First-principles data

PET-MAD-S 1.6 (machine-learned potential) run on NaZnBi (space group P4/nmm) finished: conventional cell volume (Z = 2) = 153.9 Å³, volume per atom = 25.65 Å³
PBEsol run on La8S (space group P-62m) finished: volume of the conventional unit cell (Z = 1) = 286.9 Å³
PET-MAD-S 1.6 (machine-learned potential) run on ZrRuSi (space group P-62m) finished: cell volume = 142.6 Å³, number of formula units Z = 3, volume per atom = 15.85 Å³
AM05 run on Li2NbBiSe6 (space group R-3) finished: volume of the unit cell (hexagonal axes, 30 atoms) = 708.3 Å³, volume per atom = 23.61 Å³
r2SCAN run on Al4ZrC4 (space group P-3m1) finished: volume of the unit cell = 212.5 Å³, number of formula units Z = 2
PBEsol run on silica (space group Pna2_1) finished: conventional cell volume = 182.5 Å³, number of atoms in the cell = 12
r2SCAN run on Y3Ni4Sn2Si2 (space group Immm) finished: cell volume V (Z = 2) = 393.1 Å³
r2SCAN run on Li2AcInS4 (space group I-42m) finished: volume of the conventional unit cell = 356.0 Å³, number of formula units Z = 2
PBE+D3 run on In3GaNAs3 (space group Pmm2) finished: cell volume = 190.8 Å³, number of atoms in the cell = 8, volume per atom = 23.85 Å³
r2SCAN run on HfWC2 (space group P4/mmm) finished: cell volume (Z = 1) = 44.85 Å³
PET-OMat-S (machine-learned potential) run on Y2Pt3AuAl2 (space group P3m1) finished: unit-cell volume = 154.3 Å³, number of formula units Z = 1, volume per atom = 19.29 Å³
r2SCAN-L run on Sc2ZnAl3 (space group R-3m) finished: unit-cell volume (hexagonal axes, 18 atoms) = 312.3 Å³, volume per atom = 17.35 Å³